DFT results

[PBEsol] Mg₂Na (Cmcm): mean distance from Mg to its 12 nearest neighbours = 3.297 Å